First-principles data

Tl₂Ba₃F₁₂ [R-3m] by a learned potential, on a structure that the potential relaxed and DFT didn't → volume by a learned potential, on a structure that it relaxed and DFT didn't 16.07 Å³ per atom, formation energy by a learned potential, on a structure that it relaxed and DFT didn't -3.104 eV per atom, energy above rivals by a learned potential, on a structure that it relaxed and DFT didn't 63 meV per atom